First-principles data

Bi2Ge2As2Se3 (P-3m1, trigonal) by r2SCAN+D4 => unit-cell volume 241.3 Å³, number of formula units Z 1
ZrSe (Cmcm, orthorhombic) by SevenNet-l3i5 (machine-learned potential) => unit-cell volume 160.9 Å³, number of atoms in the cell 8
M'-YTaO4 (P2/c) by MACE-MPA-0 (machine-learned potential) => unit-cell volume 152.8 Å³, number of formula units Z 2, volume per atom 12.73 Å³
ordered Sn0.25Si0.25Ge0.5 (P63mc, hexagonal) by MACE-MPA-0 (machine-learned potential) => unit-cell volume 204.7 Å³, number of atoms in the cell 8
copper metaphosphate (CuP2O6) (C2/c, monoclinic) by r2SCAN => unit-cell volume 407.2 Å³, number of atoms in the cell 36
Ga4P3As (P3m1, trigonal) by r2SCAN => unit-cell volume 166.8 Å³, number of formula units Z 1
2H-indium arsenide by PBE => unit-cell volume (4 atoms) 119.4 Å³
Cs2NaScF6 (P4/mmm, tetragonal) by LDA => unit-cell volume 156.4 Å³, number of formula units Z 1, volume per atom 15.64 Å³
ytterbium(II) bromide (YbBr2) (Pnnm, orthorhombic) by r2SCAN => unit-cell volume (Z = 2) 189.5 Å³
Cd2HgSeTe2 (C2, monoclinic) by r2SCAN => unit-cell volume (Z = 2) 356.4 Å³
antiperovskite Cr3GaN (Pm-3m, cubic) by MS0 => unit-cell volume 54.91 Å³, number of formula units Z 1
Mg3TiCo2Rh2 (P-4m2, tetragonal) by PBEsol => unit-cell volume 110.0 Å³, number of formula units Z 1, volume per atom 13.75 Å³
K2GeH2 (P-1) by r2SCAN => unit-cell volume 302.2 Å³, number of formula units Z 2
tetraarsenic trisulfide (As4S3) (R3, rhombohedral) by r2SCAN+rVV10 => unit-cell volume (hexagonal axes, 21 atoms) 603.3 Å³
Ca4MgTe4S (Immm, orthorhombic) by SevenNet-l3i5+D3(BJ) (machine-learned potential) => unit-cell volume (Z = 2) 566.5 Å³, volume per atom 28.33 Å³
Cs4CdAs2 (R-3m, rhombohedral) by PBEsol => unit-cell volume (hexagonal axes, Z = 3) 967.5 Å³
InGaAlN3 (Cm) by PBE => unit-cell volume 305.4 Å³, number of atoms in the cell 24
ScTiAg (P4/nmm, tetragonal) by HSE06 => unit-cell volume 115.8 Å³, number of atoms in the cell 6
Cs4CrSiP4 (P2/m) by r2SCAN+rVV10 => unit-cell volume 646.0 Å³, number of atoms in the cell 20
Ga5NPAs3 (Cm, monoclinic) by PET-OMat-S+D3(BJ) (machine-learned potential) => unit-cell volume (20 atoms) 391.7 Å³, volume per atom 19.59 Å³
Ba3Fe2PbO9 (P-3m1, trigonal) by HSE06 (remark: not the ground state) => unit-cell volume (Z = 1) 199.1 Å³
MgK2ZnH6 (Fm-3m, cubic) by B3LYP => unit-cell volume 494.6 Å³, number of atoms in the cell 40
Sn3Ge5S8 (Cm, monoclinic) by PBEsol => unit-cell volume 666.8 Å³, number of formula units Z 2
Sr2IrPt (R3m) by PET-OMat-S (machine-learned potential) => unit-cell volume (hexagonal axes, 12 atoms) 414.8 Å³